r2SCAN meta-GGA run on monoclinic Pa2MnCdO8 [C2] finished: mean electron effective mass = 6.50 m_e